Computed values

Calculations on Cs2CuVSe4 (space group Fddd) (start: r²SCAN) with G0W0@r²SCAN yield a G0W0-corrected r2SCAN minimum direct band gap of 2.39 eV and a G₀W₀/r²SCAN gap difference E_g(direct) − E_g(fundamental) of 0.30 eV.